Simulation summary

Crystal  Symmetry  Method  Result
Br8 Cs2 Np1  C2/m  r2SCAN+rVV10  mh* (3° from a) 2.5 mₑ; mh* (∥ b) 17 mₑ; mh* (3° from c*) 43 mₑ
K3 S3 Si1  C2/m  r2SCAN+rVV10  mh* (15° from c*) 0.87 mₑ; mh* (∥ b) 2.3 mₑ; mh* (15° from a) 14 mₑ
Ba2 Be1 S5 U1  Cmc2_1  r2SCAN+rVV10  m*h,a 0.48 mₑ
Mg2FeNb2O8  C2/c  r2SCAN+U  mh* (∥ b) 18 mₑ; mh* along c 20 mₑ